Simulation summary

DFT (r2SCAN) predicts that CsPt8Si8 in P4/m has an atomic volume of 19.2 Å3/atom.
DFT (r2SCAN) predicts that the 121Sb Mössbauer parameters of Sc4Sb3As in Cmmm has a mean IS (vs. InSb) of 1.25 mm/s.
DFT (r2SCAN) predicts that intermetallic LaAgGa2 in Cmcm has an interband contribution to ε2 at 3 eV of 14 and an interband contribution to ε2 at 5 eV of 6.8.
DFT (PBEsol) predicts that WTi2Si2C5 in R3m (at 5 GPa) has a near-Fermi-level density of states (DOS, window half-width ≈ 0.2 eV) of 0.328 states/eV per atom.
hybrid DFT (HSE06) predicts that Ag2SiS3 in Cmc2_1 has an atomic volume of 21.6 Å3/atom.
DFT (r2SCAN) gives cobalt aluminum silicide (Co2AlSi) in Fm-3m ((110)-plane biaxial strain: +1.6%) a lowest ω_opt(Γ) (< 0 if imaginary) of 232.8 1/cm.
DFT (r2SCAN) predicts that the (101) face of strontium aluminum phosphide (Sr3Al2P4) in C2/c (Al termination above P, from the bulk band edges) has a surface electron affinity (EA) of 2.21 eV.
DFT (r2SCAN) gives intermetallic CaMg3Rh in P2_1/m an average QTAIM charge of Ca of 1.31 e, an average QTAIM charge of Mg of 0.72 e and an average QTAIM charge of Rh of -3.48 e.